Computed values

Task: estimate the r2SCAN meta-GGA result for La2O2(SeO4) in C2/c.
Answer: rms vibrational amplitude of lanthanum along a single axis at T = 0 K 0.033 Å, rms vibrational amplitude of selenium along a single axis at T = 0 K 0.036 Å and rms vibrational amplitude of oxygen along a single axis at T = 0 K 0.061 Å

Q: What does r2SCAN meta-GGA give for Pd_Ru in cubic NbO6RuSr2 in Fm-3m (1 out of 4) (remark: doubtful: a missing or small moment may come from starting with too little spin, or none)?
A: The spin polarization near EF is -65.37 %, the net spin magnetisation per cell is 2.943 Bohr magnetons and the largest on-site spin moment is 0.799 Bohr magnetons.

Q: What does r2SCAN+rVV10 shifted to the HSE06 gap give for triclinic SSe2 in P1?
A: The refractive index n (λ → ∞) is 2.51, the electronic contribution to the dielectric constant is 6.30, the RI at 589 nm is 2.77, the Δn(λ → ∞) is 0.414, the optical birefringence at 589 nm is 0.566 and the absorption threshold for vertical transitions at α = 1 μm⁻¹ is 2.55 eV.

Q: What does r2SCAN+rVV10 give for Fd-3m Ge(110) on P21/c Ba3As14(010)?
A: The work of separation per unit area is 0.873 J m⁻², the shortest interatomic distance across the interface is 2.47 Å and the interface dipole potential is 0.704 eV.